Calculated properties

We ran SevenNet-0 (machine-learned potential) on B33 ZrNi in Cmcm and found that its unit cell volume (8 atoms) is 134.3 Å³ and its volume per atom is 16.79 Å³.
When La$_{2}$Ti$_{2}$O$_{7}$ in No. 36 is calculated with PBEsol, the cell volume V is 547.1 Å³ and the number of atoms in the cell is 44.
When GaAl$_{4}$As$_{5}$ in No. 119 is calculated with PET-OMAD-S+D3(BJ) (machine-learned potential), the unit-cell volume is 444.1 Å³ and the number of formula units Z is 2.
When CsAuC$_{2}$ in No. 123 is calculated with r2SCAN+rVV10, the cell volume (4 atoms) is 114.9 Å³.